Calculations on SnGe$_2$Si$_5$ [#160] with DFT-r2SCAN yield a unit cell volume (hexagonal axes) of 538.3 Å³ and a number of atoms in the cell of 24.
Calculations on Bi$_2$B$_8$O$_{15}$ [#2] with DFT-r2SCAN yield a unit cell volume of 601.5 Å³ and a number of formula units Z of 2.
Calculations on Sr$_3$SnS [#221] with DFT-PBEsol yield a unit cell volume (5 atoms) of 173.3 Å³ and a volume per atom of 34.66 Å³.
Calculations on Sc2CN [R-3m] with RPBE yield a unit cell volume (hexagonal axes) of 149.9 Å³ and a number of atoms in the cell of 12.